Calculated properties

Calculations on Na3Ni2SnO6 [P-1] with r2SCAN+U yield an electric field gradient (EFG) Vzz at tin nuclei of 6.85 ×10²¹ V/m² and a ηQ(Sn) of 0.52.
Calculations on Sr2La4As3N2 [I4/mmm, no. 139] with r2SCAN+rVV10 yield an electric field gradient (EFG) Vzz at strontium nuclei of -11.4 ×10²¹ V/m², a ηQ(Sr) of 0.00, a magnitude of CQ(Sr) of 84.1 MHz, a highest nuclear quadrupole resonance frequency of strontium of 14.0 MHz, an electric field gradient (EFG) Vzz at lanthanum nuclei of -27.2 ×10²¹ V/m² and a ηQ(La) of 0.30.
With r2SCAN+U, we obtain for CaCuW2O8 [P-1, no. 2] an electric field gradient (EFG) Vzz at calcium nuclei of 4.24 ×10²¹ V/m², a ηQ(Ca) of 0.23, a magnitude of CQ(Ca) of 4.18 MHz, a highest nuclear quadrupole resonance frequency of calcium of 0.891 MHz, an electric field gradient (EFG) Vzz at copper nuclei of -13.2 ×10²¹ V/m² and a ηQ(Cu) of 0.14.
Calculations on SrFe3(PO4)3 [Imma, no. 74] with r2SCAN+U yield an electric field gradient (EFG) Vzz at strontium nuclei of 5.69 ×10²¹ V/m², a ηQ(Sr) of 0.37, a magnitude of CQ(Sr) of 42.0 MHz and a highest nuclear quadrupole resonance frequency of strontium of 6.91 MHz.
Calculations on CaPbSe2 [P4/mmm, no. 123] with r2SCAN+rVV10 yield an electric field gradient (EFG) Vzz at calcium nuclei of 0.034 ×10²¹ V/m², a ηQ(Ca) of 0.00, a magnitude of CQ(Ca) of 0.034 MHz, a highest nuclear quadrupole resonance frequency of calcium of 0.007 MHz, an electric field gradient (EFG) Vzz at lead nuclei of 0.33 ×10²¹ V/m² and a ηQ(Pb) of 0.00.
Calculations on CsTlMo2O8 [P-3m1, no. 164] with r2SCAN meta-GGA yield an electric field gradient (EFG) Vzz at molybdenum nuclei of 1.59 ×10²¹ V/m², a ηQ(Mo) of 0.00, a magnitude of CQ(Mo) of 0.847 MHz and a highest nuclear quadrupole resonance frequency of molybdenum of 0.254 MHz.
With r2SCAN meta-GGA, we obtain for Ta2PdPt6 [C2/m] an electric field gradient (EFG) Vzz at tantalum nuclei of -5.62 ×10²¹ V/m², a magnitude of CQ(Ta) of 431 MHz, a highest nuclear quadrupole resonance frequency of tantalum of 89.9 MHz, an electric field gradient (EFG) Vzz at palladium nuclei of -7.65 ×10²¹ V/m² and a ηQ(Pd) of 0.38.
Calculations on NiZn2In [Cmcm, no. 63] with r2SCAN meta-GGA yield an electric field gradient (EFG) Vzz at nickel nuclei of -1.76 ×10²¹ V/m², a ηQ(Ni) of 0.18, a magnitude of CQ(Ni) of 6.88 MHz, a highest nuclear quadrupole resonance frequency of nickel of 3.46 MHz, an electric field gradient (EFG) Vzz at zinc nuclei of 4.89 ×10²¹ V/m² and a ηQ(Zn) of 0.56.
With r2SCAN+U+rVV10, we obtain for CrF3·9H2O [R3, no. 146] an electric field gradient (EFG) Vzz at chromium nuclei of 0.39 ×10²¹ V/m², a ηQ(Cr) of 0.00, a magnitude of CQ(Cr) of 1.41 MHz, a highest nuclear quadrupole resonance frequency of chromium of 0.703 MHz, an electric field gradient (EFG) Vzz at fluorine nuclei of -1.35 ×10²¹ V/m² and a ηQ(F) of 0.79.
With r2SCAN meta-GGA, we obtain for Au5CdAl2 [Immm, no. 71] an electric field gradient (EFG) Vzz at cadmium nuclei of -7.58 ×10²¹ V/m², a ηQ(Cd) of 0.74, an electric field gradient (EFG) Vzz at aluminum nuclei of -2.19 ×10²¹ V/m², a ηQ(Al) of 0.05, a magnitude of CQ(Al) of 7.75 MHz and a highest nuclear quadrupole resonance frequency of aluminum of 2.32 MHz.
Calculations on LaScZn10 [Pmmm, no. 47] with r2SCAN meta-GGA yield an electric field gradient (EFG) Vzz at lanthanum nuclei of 1.55 ×10²¹ V/m², a ηQ(La) of 0.15, a magnitude of CQ(La) of 7.72 MHz, a highest nuclear quadrupole resonance frequency of lanthanum of 1.65 MHz, an electric field gradient (EFG) Vzz at scandium nuclei of 1.48 ×10²¹ V/m² and a ηQ(Sc) of 0.45.
Calculations on Y3InS6 [Cmc21, no. 36] with r2SCAN meta-GGA yield an electric field gradient (EFG) Vzz at indium nuclei of -7.78 ×10²¹ V/m², a ηQ(In) of 0.39, a magnitude of CQ(In) of 145 MHz and a highest nuclear quadrupole resonance frequency of indium of 23.9 MHz.
With r2SCAN+U, we obtain for Ca2MnTiO6 [P21/c, no. 14] an electric field gradient (EFG) Vzz at calcium nuclei of -2.02 ×10²¹ V/m², a ηQ(Ca) of 0.68, a magnitude of CQ(Ca) of 1.99 MHz, a highest nuclear quadrupole resonance frequency of calcium of 0.405 MHz, an electric field gradient (EFG) Vzz at manganese nuclei of -0.29 ×10²¹ V/m² and a ηQ(Mn) of 0.24.
With r2SCAN meta-GGA, we obtain for Ca2MnS3 [Pnma] an electric field gradient (EFG) Vzz at manganese nuclei of -1.53 ×10²¹ V/m², a ηQ(Mn) of 0.60, a magnitude of CQ(Mn) of 12.2 MHz and a highest nuclear quadrupole resonance frequency of manganese of 3.44 MHz.
Calculations on Y3NiGe3 [C2/m, no. 12] with r2SCAN meta-GGA yield an electric field gradient (EFG) Vzz at nickel nuclei of -2.65 ×10²¹ V/m², a ηQ(Ni) of 0.51, a magnitude of CQ(Ni) of 10.4 MHz and a highest nuclear quadrupole resonance frequency of nickel of 5.41 MHz.
With r2SCAN meta-GGA, we obtain for VNiPd [Pmmn, no. 59] an electric field gradient (EFG) Vzz at vanadium nuclei of -1.29 ×10²¹ V/m², a ηQ(V) of 0.85, a magnitude of CQ(V) of 1.62 MHz, a highest nuclear quadrupole resonance frequency of vanadium of 0.321 MHz, an electric field gradient (EFG) Vzz at nickel nuclei of -2.19 ×10²¹ V/m² and a ηQ(Ni) of 0.91.